Computed values

cesium bismuth bromide perovskite, p-type transport
functional: HSE06 with spin–orbit coupling
maximum PF/τ at 300 K: 9.4 ×10¹⁰ W/(m K² s)
maximum PF/τ at 600 K: 16 ×10¹⁰ W/(m K² s)
maximum PF/τ at 900 K: 17 ×10¹⁰ W/(m K² s)

In2O5Sn (space group No. 62)
functional: DFT-r2SCAN
effective mass of holes in the a direction: 4.6 m_0
effective mass of holes in the b direction: 4.6 m_0
mh* along c: 7.1 m_0

aluminum thiophosphate (space group No. 82)
functional: DFT-PBEsol
θD^el: 310.7 K

Co9Cu2Pd (space group No. 71)
functional: DFT-r2SCAN
avg. distance from Cu to its 12 NNs: 2.510 Å